| Compound | Space group | Method | Remark | Electron effective mass [m_e] |
|---|---|---|---|---|
| orthorhombic SnGeSi2O8 | Cmmm | DFT-r2SCAN | - | 0.33 |
| trigonal Cr2PbSrO8 | P-3m1 | DFT-r2SCAN | - | 2.40 |
| HfRuIBr5 | Cm | rVV10 | doubtful | 1.01 |
| Zr2Pt2GaBi | I-42d | DFT (LDA) | - | 0.82 |
| Ba3Ga2Te6 | C2/c | r2SCAN+rVV10 | - | 0.84 |
| anosovite-type Ta3N5 | - | DFT-PBEsol | - | 0.39 |
| triclinic C12H10O4 | P-1 | r2SCAN+rVV10 | - | 2.60 |
| orthorhombic BiPr3O7 | Cmcm | DFT-r2SCAN | - | 0.73 |